r²SCAN+U+rVV10 gives Cr₂B₂O₅ (space group P-1) a unit-cell volume of 193.1 Å³, a number of formula units Z of 2 and a volume per atom of 10.73 Å³. LDA+U gives C8H4Cr2O8P2 (space group Cmce) a unit-cell volume of 1155 Å³ and a number of formula units Z of 4.